Calculated properties

| crystal | symmetry | functional | remark | result |
|---|---|---|---|---|
| trigonal TiHf3Mo2C3 | P3m1, no. 156 | optPBE-vdW | - | unit cell volume (Z = 1) 131.0 Å³; volume per atom 14.55 Å³ |
| SrNbO3F | Pna21 | r2SCAN | - | unit cell volume (24 atoms) 334.3 Å³ |
| orthorhombic Er2B3C2 | Cmmm, no. 65 | r2SCAN | - | unit cell volume 164.2 Å³; number of formula units Z 2; volume per atom 11.73 Å³ |
| RbKAg2(NO3)2F2 | Imm2 | r2SCAN | - | unit cell volume 439.6 Å³; number of atoms in the cell 28; volume per atom 15.70 Å³ |
| CoMn3Te4 | P-3m1 | PBEsol | not the ground state | unit cell volume (8 atoms) 155.2 Å³; volume per atom 19.40 Å³ |
| monoclinic Sr2Mn2CP2 | C2/m, no. 12 | r2SCAN | - | unit cell volume (Z = 2) 248.3 Å³ |
| hexagonal WSi2 | - | r2SCAN+rVV10+SOC | - | unit cell volume 119.4 Å³; number of atoms in the cell 9 |
| tetragonal CsPb2I5 | I4/mcm, no. 140 | LDA | - | unit cell volume 1189 Å³; number of atoms in the cell 32 |
| hexagonal SrZnSn | P6_3/mmc, no. 194 | r2SCAN | - | unit cell volume (Z = 4) 341.4 Å³ |
| orthorhombic CeRuB2 | Pnma, no. 62 | r2SCAN | - | unit cell volume (16 atoms) 204.8 Å³ |
| CaAu5Ge2 | Immm | SevenNet-0 (machine-learned potential) | - | unit cell volume (Z = 2) 327.9 Å³; volume per atom 20.49 Å³ |
| rhombohedral Rb4RaSrAg2 | R3m, no. 160 | r2SCAN+rVV10 | - | unit cell volume (hexagonal axes, Z = 3) 1509 Å³ |
| tetragonal TiNbCN | P4/mmm, no. 123 | PET-OMAD-S (machine-learned potential) | - | unit cell volume 40.93 Å³; number of atoms in the cell 4; volume per atom 10.23 Å³ |
| monoclinic Pb2Se2VO8Cl | P2_1, no. 4 | PET-OMat-S (machine-learned potential) | - | unit cell volume (28 atoms) 464.6 Å³; volume per atom 16.59 Å³ |
| Ag2Au6Sb | Cmmm | r2SCAN | - | unit cell volume 338.9 Å³; number of atoms in the cell 18 |
| rhombohedral Pb3CdS2Se2 | R3m, no. 160 | HSE06 | - | unit cell volume (hexagonal axes, Z = 3) 629.9 Å³ |